Simulation summary

According to rev-vdW-DF2, Ga2Ge2TeS (space group P2/m) has an average nearest-neighbor distance around Te (CN = 3) of 2.684 Å and an average nearest-neighbor distance around S (CN = 3) of 2.414 Å.